- PdV2Te6 (C2/m), sheet, 1 layer: rVV10 cleavage energy Ecl 0.5 J/m^2
- C10H8N8 (P-1, No. 2): r²SCAN + spin-orbit coupling Eg (r2SCAN+SOC) 2.83 eV
- Ba5Sb4 (100) [Cmce]/ZnIn2Te4 (100) [I-4] interface: r²SCAN+rVV10 with HSE06 band edges VBM of Ba5Sb4 relative to ZnIn2Te4 0.67 eV, CBM of Ba5Sb4 relative to ZnIn2Te4 -0.07 eV
- Os2Be2AlSiH (P1, No. 1): r²SCAN D_calc 10.39 g cm⁻³, E_coh 5.24 eV atom⁻¹
- CaGaGe(0001) slab (P63/mmc, No. 194), top layer half a layer of Ca, then Ge: r²SCAN mean of the two principal surface stresses (tension positive) -0.5 N/m
- La2Y2Ge2N (I4/mmm, No. 139): r²SCAN Vzz at the La nucleus -4.66 ×10²¹ V/m², La-site field-gradient asymmetry parameter 0.00, absolute value of the nuclear quadrupole coupling constant of lanthanum 23.2 MHz, highest La NQR frequency 4.97 MHz, Vzz at the Y nucleus -19.6 ×10²¹ V/m², Y-site field-gradient asymmetry parameter 0.13
- MnRh4 (I4/m, No. 87): PET-OMat-S (machine-learned potential) (remark: not the ground state) single-crystal elastic constant C44 144.2 GPa, Poisson's ratio from the Hill-averaged bulk and shear moduli 0.212, vL (polycrystal) 5.213 km s⁻¹, polycrystalline transverse sound velocity 3.151 km s⁻¹, elastic-constant Debye temperature TD 431.9 K
- La6Ge3TeSe2 (C2/m, No. 12): r²SCAN+rVV10 ρλ product along the least favorable axis 229 ×10⁻¹⁶ Ω m²